Computed values

formula, symmetry, case, functional, result
PdAs2, C2/c, at 300 K, r2SCAN, "v_median of heat carriers along the axis of largest κ 2.0 km/s; median τph (heat carriers, highest-κ direction) 39 ps"
Cs2Pt3Se4, Fmmm, at a temperature of 300 K, r2SCAN+rVV10, median group velocity of heat-carrying phonons along the direction of lowest thermal conductivity 0.67 km/s; median relaxation time τ of the heat carriers in the most thermally resistive direction 20 ps
WMo3Te2Se2S4, P3m1, at a temperature of 300 K, r2SCAN+rVV10, median group velocity of heat-carrying phonons along the direction of lowest thermal conductivity 1.3 km/s; median relaxation time τ of the heat carriers in the most thermally resistive direction 110 ps
Cu3Nb2O8, P-1, at 300 K, r2SCAN, "v_median of heat carriers along the axis of largest κ 2.2 km/s; median τph (heat carriers, highest-κ direction) 12 ps"